Computed values

| Formula | Space group | Method | Remark | Result |
|---|---|---|---|---|
| CdI2-type HfSe2 | - | PET-OMat-S+D3(BJ) (machine-learned potential) | - | unit cell volume (3 atoms) 72.80 Å³; volume per atom 24.27 Å³ |
| I1 Sb1 Se1 | P6_3mc, hexagonal | DFT-LDA | - | unit cell volume (Z = 2) 183.7 Å³ |
| CaYAgHgO4 | P2/m | r²SCAN | - | unit cell volume (8 atoms) 133.8 Å³ |
| I1 Sb1 Zn1 | Cmcm, orthorhombic | rVV10 | - | unit cell volume (12 atoms) 417.2 Å³ |
| NaAgBr2 | P3m1 | vdW-DF2 | - | unit cell volume 336.5 Å³; number of atoms in the cell 12 |
| Al1 S8 Ti4 | R-3m, rhombohedral | r²SCAN | - | unit cell volume (hexagonal axes) 716.0 Å³; number of formula units Z 3; volume per atom 18.36 Å³ |
| MoCoRh5Ge | Pmmm | PET-OMat-S (machine-learned potential) | - | unit cell volume 110.5 Å³; number of atoms in the cell 8; volume per atom 13.81 Å³ |
| Cd(HCO2)2 | Imm2, orthorhombic | r²SCAN | - | unit cell volume (Z = 2) 221.2 Å³ |
| Cd1 Hg2 La1 | Fm-3m, cubic | BLYP | - | unit cell volume 448.7 Å³; number of formula units Z 4 |
| C14 ScOs2 | - | PBE+D3 | - | unit cell volume 196.4 Å³; number of atoms in the cell 12 |
| Br4 Li2 Zn1 | I-4, tetragonal | GGA-PBEsol | - | unit cell volume (14 atoms) 370.0 Å³; volume per atom 26.43 Å³ |
| Ba1 Mg2 O3 | Immm, orthorhombic | r²SCAN | - | unit cell volume 158.1 Å³; number of formula units Z 2 |
| monoclinic CaSi2O5 | - | PBEsol, at 300 K with vibrations, on the crystal relaxed again in that | - | unit cell volume (Z = 4) 325.1 Å³; volume per atom 10.16 Å³ |
| Ca1 Ce1 H6 Re1 | F-43m, cubic | HSE | - | unit cell volume (Z = 4) 396.4 Å³ |
| Br2 Sr1 | C2/m, monoclinic | r²SCAN | - | unit cell volume 641.2 Å³; number of atoms in the cell 18 |
| Pd | - | GGA-PBEsol | - | unit cell volume 58.24 Å³; number of atoms in the cell 4; volume per atom 14.56 Å³ |
| Cr2 Ga1 N1 | P6_3/mmc, hexagonal | r²SCAN | - | unit cell volume (8 atoms) 93.04 Å³ |
| Ge2 S1 Se2 Sn1 | P3m1, trigonal | PET-MAD-S 1.6 (machine-learned potential) | doubtful: it relaxed to a cell whose proportions differ from the given one's by over 8% | unit cell volume 294.8 Å³; number of formula units Z 2 |
| Al2 La1 Si2 | P-3m1, trigonal | GGA-PBEsol | - | unit cell volume (Z = 1) 106.6 Å³; volume per atom 21.33 Å³ |
| Be1 Li1 P1 | P4/nmm, tetragonal | GGA-PBE | - | unit cell volume 78.63 Å³; number of formula units Z 2; volume per atom 13.10 Å³ |
| BiInCl6 | R-3 | vdW-DF-cx | - | unit cell volume (hexagonal axes, 24 atoms) 633.3 Å³ |
| As1 Ni2 O8 P1 | Imm2, orthorhombic | PET-OMat-S (machine-learned potential) | - | unit cell volume (24 atoms) 227.4 Å³; volume per atom 9.475 Å³ |
| Ge5 N8 Si1 | R-3m, rhombohedral | MACE-MPA-0 (machine-learned potential) | - | unit cell volume (hexagonal axes, 42 atoms) 415.6 Å³ |
| beta-brass (CuZn) | Pm-3m, cubic | r²SCAN | - | unit cell volume 24.90 Å³; number of atoms in the cell 2 |
| B6 Gd1 Ta1 W1 | P6mm, hexagonal | GGA-PBE | - | unit cell volume 89.10 Å³; number of formula units Z 1 |
| Cs2 Pd1 Se8 | I4_1/acd, tetragonal | PBE+D3 | - | unit cell volume (88 atoms) 2866 Å³ |
| Pt1 Sn1 Te6 Ti1 | R3, rhombohedral | r2SCAN+D3(BJ) | - | unit cell volume (hexagonal axes, 27 atoms) 770.2 Å³ |
| Nb2 Pd3 S8 | Pbam, orthorhombic | GGA-PBE | - | unit cell volume 560.2 Å³; number of atoms in the cell 26; volume per atom 21.55 Å³ |
| LiNbO3-type ZnGeO3 | R3c | TPSS | - | unit cell volume (hexagonal axes) 295.0 Å³; number of atoms in the cell 30; volume per atom 9.833 Å³ |
| B4 Np1 O16 Ta3 | C222, orthorhombic | r²SCAN | - | unit cell volume 443.5 Å³; number of formula units Z 2; volume per atom 9.240 Å³ |
| Ba4Mg2In2Si3Ge | Fmm2 | r²SCAN | - | unit cell volume 1489 Å³; number of formula units Z 4 |
| Ge3 S1 Se1 Te1 | Cm, monoclinic | GGA-PBEsol | - | unit cell volume 268.0 Å³; number of atoms in the cell 12 |